Calculated properties

monoclinic Rb₂Ti₃O₇ (P2₁/m, no. 11) by r²SCAN shifted to the HSE06 gap => photon energy hν at the 1 per micron onset of direct absorption 4.79 eV, calculated E_onset − Eg 0.11 eV, photon energy hν at the 10 per micron onset of direct absorption 4.95 eV, direct contribution to the absorption coefficient at 589 nm 0.00 per μm, photovoltaic efficiency limit of a 0.5 μm film from direct optical transitions 0.0 %
trigonal NaCdInCl₆ (P-31c, no. 163) by r²SCAN+rVV10 shifted to the HSE06 gap => photon energy hν at the 1 per micron onset of direct absorption 5.01 eV, calculated E_onset − Eg 0.10 eV, photon energy hν at the 10 per micron onset of direct absorption 5.49 eV, direct contribution to the absorption coefficient at 589 nm 0.00 per μm, photovoltaic efficiency limit of a 0.5 μm film from direct optical transitions 0.0 %
PbGa2S4 (Fddd) by r²SCAN shifted to the HSE06 gap + spin-orbit coupling => photon energy hν at the 1 per micron onset of direct absorption 2.99 eV, calculated E_onset − Eg 0.19 eV, photon energy hν at the 10 per micron onset of direct absorption 3.20 eV, direct contribution to the absorption coefficient at 589 nm 0.00 per μm, photovoltaic efficiency limit of a 0.5 μm film from direct optical transitions 4.8 %
triclinic C₁₆H₁₅NO₈ (P-1, no. 2) by r²SCAN+rVV10 shifted to the HSE06 gap => photon energy hν at the 1 per micron onset of direct absorption 3.32 eV, calculated E_onset − Eg 0.18 eV, photon energy hν at the 10 per micron onset of direct absorption 4.37 eV, direct contribution to the absorption coefficient at 589 nm 0.00 per μm, photovoltaic efficiency limit of a 0.5 μm film from direct optical transitions 1.5 %
monoclinic C₅H₅N₃O (P2₁/c, no. 14) by r²SCAN+rVV10 shifted to the HSE06 gap => photon energy hν at the 1 per micron onset of direct absorption 4.44 eV, calculated E_onset − Eg 0.22 eV, photon energy hν at the 10 per micron onset of direct absorption 5.16 eV, direct contribution to the absorption coefficient at 589 nm 0.00 per μm, photovoltaic efficiency limit of a 0.5 μm film from direct optical transitions 0.0 %
orthorhombic Rb₂AgCuCl₄ (Fddd, no. 70) by r²SCAN+rVV10 shifted to the HSE06 gap => photon energy hν at the 1 per micron onset of direct absorption 3.94 eV, calculated E_onset − Eg 0.41 eV, photon energy hν at the 10 per micron onset of direct absorption 5.97 eV, direct contribution to the absorption coefficient at 589 nm 0.00 per μm, photovoltaic efficiency limit of a 0.5 μm film from direct optical transitions 0.2 %
monoclinic Ba₂Y₂Ge₄O₁₃ (C2/c, no. 15) by r²SCAN shifted to the HSE06 gap => photon energy hν at the 1 per micron onset of direct absorption 5.66 eV, calculated E_onset − Eg 0.16 eV, photon energy hν at the 10 per micron onset of direct absorption 6.60 eV, direct contribution to the absorption coefficient at 589 nm 0.00 per μm, photovoltaic efficiency limit of a 0.5 μm film from direct optical transitions 0.0 %
Rb3In(IO3)6 (P-1) by r²SCAN shifted to the HSE06 gap => photon energy hν at the 1 per micron onset of direct absorption 4.42 eV, calculated E_onset − Eg 0.21 eV, photon energy hν at the 10 per micron onset of direct absorption 4.90 eV, direct contribution to the absorption coefficient at 589 nm 0.00 per μm, photovoltaic efficiency limit of a 0.5 μm film from direct optical transitions 0.0 %
monoclinic Mg(NH₃)₂Cl₂ (magnesium chloride diammoniate) (C2/m, no. 12) by r²SCAN+rVV10 shifted to the HSE06 gap => photon energy hν at the 1 per micron onset of direct absorption 6.43 eV, calculated E_onset − Eg 0.06 eV, photon energy hν at the 10 per micron onset of direct absorption 7.56 eV, direct contribution to the absorption coefficient at 589 nm 0.00 per μm, photovoltaic efficiency limit of a 0.5 μm film from direct optical transitions 0.0 %
MgFeAlO4 (P4122) by r²SCAN+U shifted to the HSE06 gap => photon energy hν at the 1 per micron onset of direct absorption 4.45 eV, calculated E_onset − Eg 0.15 eV, photon energy hν at the 10 per micron onset of direct absorption 4.70 eV, direct contribution to the absorption coefficient at 589 nm 0.00 per μm, photovoltaic efficiency limit of a 0.5 μm film from direct optical transitions 0.0 %
CsRb2PaS4 (C2/m) by r²SCAN+rVV10 shifted to the HSE06 gap => photon energy hν at the 1 per micron onset of direct absorption 3.07 eV, calculated E_onset − Eg 0.19 eV, photon energy hν at the 10 per micron onset of direct absorption 3.33 eV, direct contribution to the absorption coefficient at 589 nm 0.00 per μm, photovoltaic efficiency limit of a 0.5 μm film from direct optical transitions 4.0 %
Cs2KTlCl4 (P2/m) by r²SCAN+rVV10 shifted to the HSE06 gap => photon energy hν at the 1 per micron onset of direct absorption 5.07 eV, calculated E_onset − Eg 0.22 eV, photon energy hν at the 10 per micron onset of direct absorption 5.56 eV, direct contribution to the absorption coefficient at 589 nm 0.00 per μm, photovoltaic efficiency limit of a 0.5 μm film from direct optical transitions 0.0 %